Computed values

triclinic Ag2AlBaF8 [P-1] by r²SCAN -> energy above hull 70 meV/atom, cohesive energy 4.37 eV/atom, density 5.48 g/cm³
K3B3O4(OH)4·2H2O [Cmc21] by r²SCAN -> mean electron mass 0.62 m_e
Hf6CoIn2 [P-62m] by r²SCAN -> density 12.16 g/cm³, mean distance to the nearest neighbour 2.795 Å, lattice constant a 7.999 Å, lattice constant c 3.351 Å, mean distance from Hf to its 2 nearest neighbours 2.770 Å
MgMn2Hg2Te5 [Imm2], on the lattice of MgCd2Hg2Te5 by GGA-PBEsol -> lowest optical phonon at the zone centre (negative if imaginary) 22.02 cm⁻¹